formula, symmetry, functional, bare plasma frequency ωpl [eV], √⟨v_F²⟩ [×10⁵ m/s], resistivity–mean free path product (ρλ) [×10⁻¹⁶ Ω m²], minimum unscreened plasma frequency [eV], maximum plasma energy ħω_p [eV], ρ × λ (best axis) [×10⁻¹⁶ Ω m²]
Ni2Pd5Pt2, "C2/m, #12", r2SCAN, 4.52, 3.17, 9.87, 4.10, 4.96, 8.90
Y6SiAs2Te3, "C2/m, #12", r2SCAN+rVV10, 3.71, 6.64, 24.8, 3.04, 4.07, 20.8
TcRu3, "P63/mmc, #194", r2SCAN, 6.37, 5.27, 7.41, 6.04, 6.97, 6.05
CaLaRh2As2, "Imm2, #44", r2SCAN, 3.11, 3.80, 20.0, 2.69, 3.47, 14.9
Mn2RuSe4, "C2/m, #12", r2SCAN, 2.16, 3.25, 38.1, 1.78, 2.49, 30.9
hcp hafnium, "P63/mmc, #194", r2SCAN, 4.20, 4.99, 14.5, 4.16, 4.22, 13.8
SrRh6P4, P-6m2, r2SCAN, 3.01, 3.25, 18.7, 2.97, 3.08, 17.4
Sc3PdSe, "Cmcm, #63", r2SCAN, 2.51, 3.00, 24.3, 1.79, 3.52, 13.1
Ti3NiRu2, "P4/mmm, #123", r2SCAN, 3.08, 3.55, 22.5, 2.78, 3.22, 21.3
CoCr3(PO4)6, P1, r2SCAN+U, 0.42, 0.64, 198, 0.28, 0.55, 124
CaMg4Ga2, "Cmmm, #65", r2SCAN, 5.69, 8.74, 13.9, 5.22, 6.13, 12.3
Fe3Rh4Al, "Pmmm, #47", r2SCAN, 4.37, 3.94, 14.1, 3.80, 4.93, 10.1
Hf3ZrRh2, P4/mmm, r2SCAN, 4.13, 4.29, 13.2, 2.99, 4.59, 10.8
Y2MgPt4Al3, "P-4m2, #115", r2SCAN, 4.34, 5.41, 14.6, 3.54, 4.69, 12.1
CmCuZnP2, "P3m1, #156", r2SCAN, 0.90, 3.94, 255, 0.87, 0.91, 251
HfNi2B4, "Immm, #71", r2SCAN, 3.57, 3.24, 14.7, 3.20, 3.79, 12.9